Computed values

RbCdAs [P63/mmc, no. 194] | r2SCAN+rVV10 | magnetic moment: 0.0 μ_B/atom
Co3SbAs2 [Pnma, no. 62] | r2SCAN+rVV10 | magnetic moment: 0.2 μ_B/atom
Y8Se [P-62m] | DFT-r2SCAN | magnetic moment: 0.0 μ_B/atom
Pt2Mo-type MoNi2 [Immm] | DFT-PBEsol | magnetic moment: 0.0 μ_B/atom
Sc2Ge [Pnma] | DFT-r2SCAN | magnetic moment: 0.6 μ_B/atom
Fe2PtPd [P4/mmm, no. 123] | vdW-DF | magnetic moment: 1.7 μ_B/atom
Cu16Zn7NiSn8Se24S8 [P1] | DFT-r2SCAN | magnetic moment: 0.0 μ_B/atom
Co3Zn [P-6m2, no. 187], (11-20) surface, d_slab = 3.8 Å | DFT-HSE06 (remark: doubtful: the cells may be in different spin or electronic states, so their differences needn't come from the stated change) | magnetic moment: 1.5 μ_B/atom
CsCl-type CoSi [Pm-3m] | DFT-r2SCAN | magnetic moment: 0.5 μ_B/atom
Ti2Mn3Al [Cmmm, no. 65] | DFT-PBEsol | magnetic moment: 0.6 μ_B/atom
LiTaTeO6 [R3] | r2SCAN+rVV10 | magnetic moment: 0.0 μ_B/atom
Zr3Nb2Sn2Si [I4/m, no. 87] | DFT-r2SCAN | magnetic moment: 0.0 μ_B/atom
In2HfF11 [Ibam] | DFT-r2SCAN | magnetic moment: 0.1 μ_B/atom
W2MnNi9 [P4/mmm, no. 123] | DFT-r2SCAN | magnetic moment: 0.6 μ_B/atom
K3InCr2Cl9 [P-3m1, no. 164] | r2SCAN+U+rVV10 | magnetic moment: 0.0 μ_B/atom
Ti2PdSn [I4/mmm, no. 139] | DFT-r2SCAN | magnetic moment: 0.5 μ_B/atom